Calculated properties

- Os2Rh5Cu (space group No. 139): PET-OMat-S (machine-learned potential) bulk modulus B_0 253 GPa
- RuCo4Al5 (space group P4/mmm): MACE-MPA-0 (machine-learned potential) bulk modulus B_0 187 GPa
- YNiO3 (space group Pnma): r²SCAN bulk modulus B_0 198 GPa
- Pd2HfSb (space group No. 194): r²SCAN bulk modulus B_0 153 GPa
- Sr2Cu4AsP3 (space group No. 115): r²SCAN bulk modulus B_0 91 GPa
- Dy2FeGa8 (space group No. 123): r²SCAN bulk modulus B_0 80 GPa
- Y4Ga4O11 (space group No. 1): r²SCAN bulk modulus B_0 129 GPa
- Gd2CoSi2 (space group No. 12): r²SCAN bulk modulus B_0 88 GPa
- ScAg2Sn (space group No. 123): r²SCAN bulk modulus B_0 87 GPa
- Ca2GeN2 (space group No. 64): r²SCAN bulk modulus B_0 85 GPa
- Zr6GaAl (space group P-6m2): MACE-MPA-0 (machine-learned potential) bulk modulus B_0 108 GPa
- LaFe5P3 (space group No. 62): r²SCAN bulk modulus B_0 114 GPa
- Li2MgCdAs2 (space group No. 115): PET-MAD-S 1.6+D3(BJ) (machine-learned potential) bulk modulus B_0 54 GPa
- VMoN2 (space group No. 38): GGA-PBEsol bulk modulus B_0 371 GPa
- Mg5InGa (space group No. 123): GGA-PBEsol bulk modulus B_0 42 GPa
- TiV3O8 (space group No. 1): r2SCAN+U bulk modulus B_0 169 GPa